Calculated properties

Crystal  Symmetry  Method  Remark  Result
BaAl2Te4  Cccm  r2SCAN+rVV10  -  elastic constant (C11) 63.9 GPa; elastic constant (C12) 16.2 GPa; elastic constant (C13) 15.1 GPa; elastic constant (C22) 43.5 GPa; elastic constant (C23) 13.2 GPa; elastic constant (C33) 42.7 GPa
Ca$_3$Ag$_4$Al$_7$  C2/m, No. 12  DFT (r2SCAN)  metallic, and in good metals electrons carry most of the heat  electronic thermal conductivity by Wiedemann Franz at 300 K 27 W/(m K); bulk over shear modulus 1.93; longitudinal sound speed 5.19 km/s; transverse sound speed 2.88 km/s; mean sound speed 3.20 km/s; Debye temperature 351 K; minimum lattice thermal conductivity 0.83 W/(m K)
Li$_2$TbSbS$_4$  P2/m, No. 10  DFT (r2SCAN)  -  formation energy -1.42 eV/atom
Sc4SnC2Sb  P-6m2  r2SCAN+D3(BJ)-ATM+SOC  -  density of states within about 0.2 eV of the Fermi level 0.344 states/eV per atom